{"compound": "Mg2Sn2P3As", "space_group": "C2", "method": "HISS", "isotropic aggregate V_S [km s⁻¹]": 2.893, "Debye characteristic temperature from elastic data [K]": 327.7}